DFT results

Within r2SCAN, K2NpSbO6 in Fm-3m is found to have a magnetic moment of 2.0 μB per formula unit.
ScW2B6 in R-3m was studied in r2SCAN, where its magnetic moment equals 0.00 μB per formula unit.
Within r2SCAN, dipotassium pentaselenide in C2/m is found to have a magnetic moment of 0.00 μB per formula unit.
LiHo4Al3 in I4/mmm was studied in r2SCAN (remark: 4f moments left out), where its magnetic moment equals 0.00 μB per formula unit.
SrLa2Se4 in I-42d was studied in r²SCAN+rVV10, where its magnetic moment equals 0.00 μB per formula unit.
Within r2SCAN, pyrochlore neodymium zirconium oxide (remark: 4f moments left out) is found to have a magnetic moment of 0.00 μB per formula unit.
Within r2SCAN, VCr2Ru in F-43m is found to have a magnetic moment of 1.03 μB per formula unit.
Within r2SCAN, PdAg40Au15 in P1 is found to have a magnetic moment of 0.00 μB per formula unit.
Within vdW-DF-cx+SOC, MnFe7 in Fm-3m is found to have a magnetic moment of 21.46 μB per formula unit.
ScRu2B2 in Fddd was studied in r2SCAN, where its magnetic moment equals 0.00 μB per formula unit.
Ba3Sr2Au2 in C2/m was studied in r2SCAN, where its magnetic moment equals 0.38 μB per formula unit.
Within r²SCAN+U, nickel tantalate in P321 (remark: the magnetic order is undecided) is found to have a magnetic moment of 0.67 μB per formula unit.
Within r2SCAN, Ba5Ag3 in I4/mcm is found to have a magnetic moment of 0.34 μB per formula unit.
PbPO3F in Cc was studied in r2SCAN, where its magnetic moment equals 0.00 μB per formula unit.
Within r²SCAN+U, UBrF2 in Cmcm is found to have a magnetic moment of 3.0 μB per formula unit.
Within r²SCANh, MgCd3Te4 in Amm2 is found to have a magnetic moment of 0.00 μB per formula unit.